{"compound": "VMoW₂O₈", "space_group": "Cmm2", "method": "PBEsol+DMFT", "electronic heat capacity coefficient γ [mJ/(mol K²)]": 30.25}
{"compound": "CuMnO3F", "space_group": "Imma", "method": "r2SCAN+U", "energy above hull [meV/atom]": 93, "states at Fermi level [per eV per atom]": 0.04, "unenhanced Sommerfeld coefficient [mJ/(mol K²)]": 0.60, "density [g/cm³]": 5.38}
{"compound": "Mg3CdTe4", "space_group": "P-4m2", "method": "r2SCAN+rVV10, harmonic, at constant volume", "harmonic heat capacity at 298 K by r2SCAN [J/(mol K)]": 188.8}
{"compound": "Sn₂Rh", "space_group": "Cmce", "method": "r2SCAN", "energy above hull [meV/atom]": 0.0, "cohesive energy [eV/atom]": 4.39, "states at Fermi level [per eV per atom]": 0.29, "unenhanced Sommerfeld coefficient [mJ/(mol K²)]": 2.07, "density [g/cm³]": 9.19, "formation energy with spin-orbit coupling [eV/atom]": -0.398, "measured": "Sn2Rh (CoGe2 type): density = 9.39 g/cm³ (low-temperature form)"}
{"compound": "Zr4CuAl7", "space_group": "R-3m", "system": "temperature: melting, phases: both", "method": "ab initio molecular dynamics (r2SCAN, at a learned potential's melting point)", "heat of fusion by ab initio dynamics [kJ/mol]": 406, "change of volume on melting by ab initio dynamics [%]": 8.2, "density of the melt at the calculated melting point, by ab initio dynamics [g/cm³]": 4.28, "mean diffusion coefficient of the melt's atoms at the calculated melting point, by ab initio dynamics [10⁻⁵ cm²/s]": 1.7, "density of states at the Fermi level of the melt at the calculated melting point, by ab initio dynamics [per eV and atom]": 0.63, "volume of the crystal at the calculated melting point, by ab initio dynamics [Å³ per atom]": 18.45}
{"compound": "Pt₄Ru₂Ni₃", "space_group": "C2/m", "method": "r2SCAN", "energy above hull [meV/atom]": 102, "cohesive energy [eV/atom]": 5.47, "states at Fermi level [per eV per atom]": 1.11, "unenhanced Sommerfeld coefficient [mJ/(mol K²)]": 23.49, "density [g/cm³]": 15.85, "formation energy with spin-orbit coupling [eV/atom]": 0.001}
{"compound": "Sc3Te2Se2", "space_group": "C2/m", "system": "element: Sc", "method": "r2SCAN, harmonic", "ratio of the lowest phonon gap's upper edge to its lower (1 if there is no gap) by r2SCAN": 1, "zero-point energy by r2SCAN [meV per atom]": 27.8, "vibrational entropy at 298 K by r2SCAN [J/(mol K)]": 251.3, "mean frequency of Sc's vibrations by r2SCAN [cm⁻¹]": 181, "mean force constant of Sc by r2SCAN [N/m]": 94, "root-mean-square displacement of Sc along one axis at 0 K by r2SCAN [Å]": 0.0492}
{"compound": "Cu₄Pt₅W", "space_group": "P4/mmm", "method": "r2SCAN", "energy above hull [meV/atom]": 32, "cohesive energy [eV/atom]": 5.39, "states at Fermi level [per eV per atom]": 0.59, "unenhanced Sommerfeld coefficient [mJ/(mol K²)]": 13.9, "density [g/cm³]": 16.97, "formation energy with spin-orbit coupling [eV/atom]": -0.183}
{"compound": "AlCdLa₃S₇", "space_group": "P6₃", "method": "r2SCAN", "vibrational entropy (50 K) [J/(mol K)]": 43, "vibrational entropy (100 K) [J/(mol K)]": 131, "vibrational entropy (200 K) [J/(mol K)]": 280, "vibrational entropy (298 K) [J/(mol K)]": 385, "vibrational entropy (600 K) [J/(mol K)]": 584, "vibrational entropy (1000 K) [J/(mol K)]": 736}
{"compound": "CuRhCoTi", "space_group": "F-43m", "method": "PBEsol+DMFT", "electronic heat capacity coefficient γ [mJ/(mol K²)]": 13.372}
{"compound": "ScTe₂", "space_group": "Cmcm", "method": "r2SCAN+rVV10", "energy above hull [meV/atom]": 64, "cohesive energy [eV/atom]": 4.21, "states at Fermi level [per eV per atom]": 0.19, "unenhanced Sommerfeld coefficient [mJ/(mol K²)]": 1.38, "density [g/cm³]": 5.59, "formation energy with spin-orbit coupling [eV/atom]": -1.133}
{"compound": "CoNbAs", "space_group": "Pnma", "method": "r2SCAN", "energy above hull [meV/atom]": 32, "cohesive energy [eV/atom]": 5.17, "states at Fermi level [per eV per atom]": 0.40, "unenhanced Sommerfeld coefficient [mJ/(mol K²)]": 2.85, "density [g/cm³]": 9.01}
{"compound": "Pt₂Ba₆NBr₃", "space_group": "C2/m", "method": "r2SCAN+rVV10", "energy above hull [meV/atom]": 31, "cohesive energy [eV/atom]": 4.34, "states at Fermi level [per eV per atom]": 0.44, "unenhanced Sommerfeld coefficient [mJ/(mol K²)]": 12.5, "density [g/cm³]": 6.16, "formation energy with spin-orbit coupling [eV/atom]": -1.408}
{"compound": "Ag₂Te", "space_group": "P4/nmm", "method": "r2SCAN", "energy above hull [meV/atom]": 30, "cohesive energy [eV/atom]": 2.74, "states at Fermi level [per eV per atom]": 0.08, "unenhanced Sommerfeld coefficient [mJ/(mol K²)]": 0.57, "density [g/cm³]": 8.41, "formation energy with spin-orbit coupling [eV/atom]": -0.067, "measured": "Ag2Te (P21/c): cohesive energy = 2.82 eV per atom (heats of formation), formation enthalpy = -37.2 kJ/mol, or -0.129 eV/atom (298 K); Ag2Te (hessite, P21/c): density = 8.4 g/cm³ (calculated from X-ray cell)"}
{"compound": "Ga₆Fe₆Yb", "space_group": "Immm", "method": "r2SCAN", "energy above hull [meV/atom]": 3, "cohesive energy [eV/atom]": 3.86, "states at Fermi level [per eV per atom]": 0.50, "unenhanced Sommerfeld coefficient [mJ/(mol K²)]": 15.5, "density [g/cm³]": 8.41, "formation energy with spin-orbit coupling [eV/atom]": -0.250}
{"compound": "a-Ni-Al-Nb-Ta (25 at.% Al, 9 at.% Nb and 5 at.% Ta, balance Ni)", "method": "r2SCAN", "remark": "a learned potential made the glass; some cells are partly ordered", "vibrational entropy at 300 K [k_B per atom]": 3.49, "zero-point energy [meV/atom]": 38.9}
{"compound": "V₄SrFr₂O₁₂", "space_group": "P4/mmm", "method": "r2SCAN+U", "vibrational entropy (50 K) [J/(mol K)]": 72, "vibrational entropy (100 K) [J/(mol K)]": 180, "vibrational entropy (200 K) [J/(mol K)]": 359, "vibrational entropy (298 K) [J/(mol K)]": 492, "vibrational entropy (600 K) [J/(mol K)]": 771, "vibrational entropy (1000 K) [J/(mol K)]": 999}
{"compound": "Sr2SnSi2", "space_group": "Cmmm", "method": "r2SCAN", "energy above hull [meV/atom]": 53, "cohesive energy [eV/atom]": 3.76, "states at Fermi level [per eV per atom]": 0.30, "unenhanced Sommerfeld coefficient [mJ/(mol K²)]": 3.55, "density [g/cm³]": 4.30, "formation energy with spin-orbit coupling [eV/atom]": -0.520}
{"compound": "infinite-layer SrCuO2", "space_group": "P4/mmm", "method": "PBEsol+DMFT", "electronic heat capacity coefficient γ [mJ/(mol K²)]": 2.828}
{"compound": "C₈H₁₈ClLiN₂O₄", "space_group": "Fdd2", "method": "r2SCAN+rVV10", "vibrational entropy (50 K) [J/(mol K)]": 48, "vibrational entropy (100 K) [J/(mol K)]": 126, "vibrational entropy (200 K) [J/(mol K)]": 262, "vibrational entropy (298 K) [J/(mol K)]": 371, "vibrational entropy (600 K) [J/(mol K)]": 649, "vibrational entropy (1000 K) [J/(mol K)]": 938}
{"compound": "AlLiK₂H₆", "space_group": "R-3m", "method": "r2SCAN", "isochoric heat capacity (50 K) [J/(mol K)]": 24, "isochoric heat capacity (100 K) [J/(mol K)]": 59, "isochoric heat capacity (200 K) [J/(mol K)]": 99, "isochoric heat capacity (298 K) [J/(mol K)]": 131, "isochoric heat capacity (600 K) [J/(mol K)]": 195, "isochoric heat capacity (1000 K) [J/(mol K)]": 225}
{"compound": "YKB₁₂", "space_group": "Fm-3m", "method": "r2SCAN", "energy above hull [meV/atom]": 0.0, "cohesive energy [eV/atom]": 6.02, "states at Fermi level [per eV per atom]": 0.05, "unenhanced Sommerfeld coefficient [mJ/(mol K²)]": 1.5, "density [g/cm³]": 3.00}
{"compound": "AlPd₆Y₁₂", "space_group": "Im-3", "method": "r2SCAN", "energy above hull [meV/atom]": 25, "cohesive energy [eV/atom]": 4.71, "states at Fermi level [per eV per atom]": 0.78, "unenhanced Sommerfeld coefficient [mJ/(mol K²)]": 34.8, "density [g/cm³]": 5.85}
{"compound": "PtVSe₄", "space_group": "C2/m", "system": "cell parameters taken from MnPtSe₄", "method": "PBEsol+DMFT", "electronic heat capacity coefficient γ [mJ/(mol K²)]": 44.064}
{"compound": "MoTa₅", "space_group": "P-3m1", "method": "PBEsol+DMFT", "electronic heat capacity coefficient γ [mJ/(mol K²)]": 15.636}
{"compound": "InZn₂Sr", "space_group": "Pmma", "method": "r2SCAN", "energy above hull [meV/atom]": 47, "cohesive energy [eV/atom]": 2.14, "states at Fermi level [per eV per atom]": 0.42, "unenhanced Sommerfeld coefficient [mJ/(mol K²)]": 3.96, "density [g/cm³]": 5.98}
{"compound": "In₃PdCa₄", "space_group": "P4/mmm", "method": "r2SCAN", "energy above hull [meV/atom]": 46, "cohesive energy [eV/atom]": 3.03, "states at Fermi level [per eV per atom]": 0.49, "unenhanced Sommerfeld coefficient [mJ/(mol K²)]": 9.28, "density [g/cm³]": 4.80}
{"compound": "MgGeAs2", "space_group": "I-42d", "method": "r2SCAN", "mean linear thermal expansion coefficient at 300 K [10⁻⁶/K]": 4.940, "mean Grüneisen parameter at 300 K": 0.573, "heat capacity at constant pressure at 300 K [J/(mol K)]": 92.12, "entropy at 298.15 K [J/(mol K)]": 127.64}
{"compound": "ZnNiRuTi", "space_group": "Pmmm", "method": "PBEsol+DMFT", "electronic heat capacity coefficient γ [mJ/(mol K²)]": 2.244}
{"compound": "Cr₂TaZrC₄", "space_group": "R-3m", "method": "PBEsol+DMFT", "electronic heat capacity coefficient γ [mJ/(mol K²)]": 28.504}
{"compound": "MgTi₃C", "space_group": "Pm-3m", "method": "r2SCAN", "lowest optical phonon at the zone centre (negative if imaginary) [cm⁻¹]": 217.6, "mean linear thermal expansion coefficient at 300 K [10⁻⁶/K]": 6.024, "mean Grüneisen parameter at 300 K": 1.105, "heat capacity at constant pressure at 300 K [J/(mol K)]": 106.05, "entropy at 298.15 K [J/(mol K)]": 108.85}
{"compound": "AgPd₃Sr₃", "space_group": "Cmcm", "method": "r2SCAN", "energy above hull [meV/atom]": 14, "cohesive energy [eV/atom]": 3.49, "states at Fermi level [per eV per atom]": 0.39, "unenhanced Sommerfeld coefficient [mJ/(mol K²)]": 6.44, "density [g/cm³]": 6.44}